First-principles data

Ru2MnGa [P4/mmm]
functional: r2SCAN meta-GGA
mean atomic volume: 13 Å³/atom